r²SCAN+rVV10 gives LiBa2Ag3Sb4 (space group P-4m2) a field gradient Vzz (Li) of -0.03 ×10²¹ V/m², a field gradient Vzz (Ba) of 4.46 ×10²¹ V/m², a field gradient's asymmetry (Ba) of 0.10, a quadrupole coupling size (Ba) of 25.4 MHz and a highest NQR line (Ba) of 12.7 MHz.
HSE06 predicts that diuranium pentoxide (space group C2/c) has a sizes of the largest moments within atomic spheres (U) of 0.86 μB.
r²SCAN shifted to the HSE06 gap gives Cs2Ga2Sb2O7 (space group P-3m1) a refractive index at 589 nm (across c) of 1.85 and a refractive index at 589 nm (along c) of 1.79.
vdW-DF-cx gives a neutral vacant In site (site 3 of 8) in ordered InP0.625As0.375 (space group P3m1) (48-site supercell) a theoretical gap between filled and empty levels of 0.000 eV.
PBEsol predicts that CdInSbTe (space group R3m) has a shear modulus (Hill average) of 17.56 GPa, a Young's modulus (Hill average) of 46.22 GPa, an elastic constant C11 of 69.28 GPa, an elastic constant C12 of 29.87 GPa, an elastic constant C13 of 26.05 GPa and an elastic constant C33 of 74.16 GPa.
r²SCAN predicts that AgHg2GaSe2S2 (space group Cm) has a mean distance from the Ga site to its 4 nearest neighbours of 2.383 Å.
r²SCAN predicts that Gd3Ni2 (space group C2/m) has a width of hyperbolic range of 0.00 eV and a mean interband ε2 from 800 to 2500 nm of 36.
r²SCAN+U gives Sr3MnTi2O9 (space group P-3m1) (at 300 K) a frequency below which heat is carried in 100 nm grains (50%) of 172 cm-1 and a frequency below which heat is carried in 100 nm grains (90%) of 385 cm-1.
r²SCAN with HSE06 band edges gives Ni at an interstitial site in YAl3N4 (space group Cm) (remark: further charges may be stable) a transition level above valence band (+3/+2) of 0.39 eV, a transition level below conduction band (+3/+2) of 3.32 eV, a transition level above valence band (+2/+1) of 1.25 eV, a transition level below conduction band (+2/+1) of 2.46 eV, a transition level above valence band (+1/0) of 1.73 eV and a transition level below conduction band (+1/0) of 1.98 eV.
r²SCAN gives BaCuBe2F8 (space group C2/m) a volume of 13 Å³ per atom.
EAM (force field) gives TaCo6Cu (space group P4/mmm) (+2% uniaxial strain along [001]) a volume of 12 Å³ per atom.
r²SCAN predicts that Nb2FeB2 (space group Immm) has an electrons per atom (filled shells, Nb 4d) of 4.1, a band centre from the Fermi level (filled shells, Nb 4d) of -2.77 eV, an electrons per atom (filled shells, Fe 3d) of 6.6, a band centre from the Fermi level (filled shells, Fe 3d) of -2.70 eV, an electrons per atom (filled shells, B 2p) of 2.6 and a band centre from the Fermi level (filled shells, B 2p) of -3.78 eV.
LDA gives ordered Ga0.75Al0.25Se0.625S0.375 (space group P3m1) a mean electron effective mass of 0.60 electron masses.
r²SCAN gives Tc4C (space group R-3m) a bulk modulus of 330 GPa.
r²SCAN predicts that SrGa2SnO6 (space group R-3) has a nearest neighbours (Ga–O) of 1.94 Å, a nearest neighbours (Sn–O) of 2.07 Å and a nearest neighbours (Sr–O) of 2.54 Å.
r²SCAN gives SrCa2PdN (space group P4/mmm) a mean Bader charge (Sr) of 1.31 e, a mean Bader charge (Ca) of 1.34 e, a mean Bader charge (Pd) of -1.94 e and a mean Bader charge (N) of -2.05 e.
r²SCAN predicts that Sc8Ni2Al (space group C2/m) has a mean Bader charge (Sc) of 0.90 e, a mean Bader charge (Ni) of -2.59 e and a mean Bader charge (Al) of -2.02 e.
r²SCAN+U gives Al2VO4 (space group P-3m1) a net magnetic moment of 0.0 μB per atom.
HSE06 gives La2YBiTe2 (space group C2) a density of states within about 0.4 eV of the Fermi level of 0.451 states/eV per atom and an energy of mixing from Y3BiTe2 and La3BiTe2 in the Immm structure of 9.703 meV/atom.
r²SCAN predicts that Ca2Cu3AgAs4 (space group P-4m2) has a plasma frequency of 4.26 eV, a rms Fermi velocity of 6.29 ×10⁵ m/s, a resistivity times mean free path of 19.2 ×10⁻¹⁶ Ω m², a lowest plasma frequency of 2.22 eV, a highest plasma frequency of 4.97 eV and a resistivity times mean free path along best axis of 14.4 ×10⁻¹⁶ Ω m².
r²SCAN+rVV10 gives Ga2TeS2 (space group Cc) (600 K) a lattice thermal conductivity of 2.0 W/(m K), an isotopically pure lattice thermal conductivity of 2.0 W/(m K), a lattice thermal conductivity in 100 nm grains of 1.3 W/(m K), a lattice thermal diffusivity of 1.2 mm²/s, an isochoric heat capacity of 1.60 MJ/(m³ K) and a heat capacity weighted anharmonic linewidth percent of frequency of 4.0.
PET-OMAD-S (machine-learned potential) predicts that CaPbS2 (space group C2/m) has a bulk modulus of 56 GPa.
r²SCAN with HSE06 band edges predicts that P on Se's site in Ga5P3Se3 (space group Pmm2) (site 2h at 0.5 0.34 0.73, in the growth that favours it most) (remark: further charges may be stable) has a formation energy with Fermi level at valence band top (charge 0) of 0.86 eV and a formation energy with Fermi level at valence band top (charge -1) of 1.24 eV.
r²SCAN+rVV10 gives P-6m2 WC(10-10) on I4/mmm Gd2BiO2(103) a work of separation of 1.75 J/m², a shortest distance across of 1.48 Å and a contact potential of 1.69 eV.
r²SCAN gives Pd8P (space group I4/mmm) (remark: elastically unstable) an elastic constant (C11) of 271 GPa, an elastic constant (C12) of 116 GPa, an elastic constant (C13) of 172 GPa, an elastic constant (C33) of 182 GPa, an elastic constant (C44) of 43.5 GPa and an elastic constant (C66) of -31.7 GPa.
r²SCAN gives PbCu4(AsO4)3 (space group P-1) an elastic constant (C11) of 134 GPa, an elastic constant (C12) of 52.5 GPa, an elastic constant (C13) of 57.7 GPa, an elastic constant (C22) of 102 GPa, an elastic constant (C23) of 60.0 GPa and an elastic constant (C33) of 202 GPa.
r²SCAN+rVV10 gives Sr2La2SiTe2Se (space group R-3m) a density of 5.12 g/cm³, an energy above competing phases of 45 meV/atom and a cohesive energy of 4.88 eV/atom.
r²SCAN shifted to the HSE06 gap gives HfAuIn (space group F-43m) a direct absorption at 589 nm of 50 per μm and an efficiency of an ideal solar cell 0.5 μm thick by direct absorption of 11.6 %.
SevenNet-0 (machine-learned potential) predicts that Ge2BiSbSe5 (space group Cm) (ε_[100] = -0.5%, uniaxial) has a lowest optical phonon at the zone centre (negative if imaginary) of -77.58 cm⁻¹.
PBEsol gives Co4NbV3 (space group I4/mmm) a volume of 12 Å³ per atom.
r²SCAN+rVV10 gives TlAgTe(100) (space group Pnma) (top layer Te, then Ag, from the bulk band edges) a surface electron affinity of 4.2 eV.
r²SCAN+U predicts that the (111) surface of TiV2O4 (space group Fd-3m) (ending in half a plane of V over 4 O) has a surface energy of 2.0 J/m².